- cubic Mn<sub>3</sub>AlC (space group Pm-3m): DFT (PBE) cell volume 54.85 Å³, number of atoms in the cell 5
- Ge9Si7 (space group P3m1): DFT (r2SCAN) cell volume 344.1 Å³, number of formula units Z 1, volume per atom 21.50 Å³
- hexagonal V<sub>4</sub>InC<sub>2</sub>As (space group P-6m2): DFT (r2SCAN) cell volume (Z = 1) 100.1 Å³
- rhombohedral Zr<sub>2</sub>ZnN (space group R-3m): hybrid DFT (HSE06) cell volume (hexagonal axes) 193.6 Å³, number of atoms in the cell 12, volume per atom 16.13 Å³
- BaSrZr2O6 (space group Amm2): SevenNet-l3i5+D3(BJ) (machine-learned potential) cell volume 297.3 Å³, number of atoms in the cell 20
- monoclinic SrCaYRuO<sub>6</sub> (space group P2<sub>1</sub>): DFT (r2SCAN) cell volume 264.4 Å³, number of formula units Z 2, volume per atom 13.22 Å³
- trigonal Zr<sub>9</sub>Be<sub>8</sub>PbSi<sub>8</sub>Bi (space group P3m1): DFT (PBEsol) cell volume (27 atoms) 423.6 Å³
- Cd6SiGeO2 (space group Imm2): DFT (PBE) cell volume (20 atoms) 394.4 Å³
- trigonal Ti<sub>3</sub>V<sub>3</sub>C<sub>2</sub>N<sub>4</sub> (space group P3m1): DFT (PBEsol) cell volume 108.0 Å³, number of atoms in the cell 12, volume per atom 9.004 Å³
- trigonal aluminum orthoarsenate (space group P3<sub>1</sub>21): DFT (PBE) cell volume (Z = 3) 262.4 Å³, volume per atom 14.58 Å³
- 4H hexagonal metallic silver: DFT (PBE) cell volume 71.94 Å³, number of atoms in the cell 4
- monoclinic K<sub>3</sub>La<sub>3</sub>S<sub>3</sub>Te<sub>2</sub>Se (space group Cm): N12 cell volume (Z = 2) 767.3 Å³
- monoclinic K<sub>3</sub>LuH<sub>2</sub>F<sub>4</sub> (space group C2/m): r²SCAN+rVV10 cell volume 368.6 Å³, number of atoms in the cell 20, volume per atom 18.43 Å³
- monoclinic Pt<sub>4</sub>Ag (space group C2/m): PET-OMat-S (machine-learned potential) cell volume 159.0 Å³, number of formula units Z 2, volume per atom 15.90 Å³
- NaNi2O4 (space group P21/m): r²SCAN+U cell volume (Z = 2) 153.4 Å³, volume per atom 10.96 Å³
- orthorhombic LuSbO<sub>4</sub> (space group Cmmm): DFT (r2SCAN) cell volume (12 atoms) 154.5 Å³, volume per atom 12.88 Å³
- orthorhombic Cs<sub>2</sub>KAg<sub>2</sub>Cl<sub>5</sub> (space group Immm): DFT (r2SCAN) cell volume 649.4 Å³, number of formula units Z 2
- tetragonal BaTiO3 (space group P4mm): revPBE cell volume (Z = 1) 69.52 Å³
- Ba3SiO5 (space group I4/mcm): MACE-MPA-0 (machine-learned potential) cell volume 628.8 Å³, number of atoms in the cell 36
- hexagonal CuAl<sub>6</sub>Sb<sub>2</sub> (space group P-62m): DFT (PBEsol) cell volume (9 atoms) 172.1 Å³, volume per atom 19.13 Å³
- GaAl2P2Sb (space group P3m1): MACE-MPA-0 (machine-learned potential) cell volume (Z = 1) 140.4 Å³
- hexagonal K<sub>6</sub>PbSe<sub>4</sub> (space group P6<sub>3</sub>mc): DFT (r2SCAN) cell volume 796.8 Å³, number of atoms in the cell 22, volume per atom 36.22 Å³
- CaMg2Ga2N4 (space group Cm): DFT (r2SCAN) cell volume 224.7 Å³, number of formula units Z 2
- orthorhombic nickel monosilicide (space group Pnma): GFN1-xTB (tight binding) (remark: doubtful: it relaxed to a cell whose proportions differ from the given one's by over 8%) cell volume (Z = 4) 111.6 Å³
- orthorhombic CoAlCrO<sub>4</sub> (space group Imma): r²SCAN+U cell volume (28 atoms) 278.6 Å³
- triclinic ordered Al<sub>0.5</sub>InGa<sub>0.5</sub>SSe<sub>2</sub> (space group P1): DFT (r2SCAN) cell volume 265.7 Å³, number of atoms in the cell 10, volume per atom 26.57 Å³
- 2H-silver aluminium oxide: DFT (r2SCAN) cell volume (Z = 2) 87.87 Å³
- Zr3ON3 (space group I-43m): DFT (r2SCAN) cell volume (56 atoms) 770.0 Å³
- tetragonal Pt<sub>2</sub>PdSn (space group P4/mmm): DFT (PBEsol) cell volume 63.68 Å³, number of formula units Z 1
- tetragonal SnGe (space group I-4m2): DFT (PBEsol) cell volume 90.44 Å³, number of formula units Z 2
- monoclinic Ag<sub>2</sub>ZnCoS<sub>3</sub> (space group C2): r²SCAN+rVV10 cell volume (Z = 2) 275.8 Å³
- hexagonal WVP<sub>2</sub>Br<sub>2</sub> (space group P-6m2): rev-vdW-DF2 (remark: doubtful) cell volume (Z = 1) 111.7 Å³, volume per atom 18.61 Å³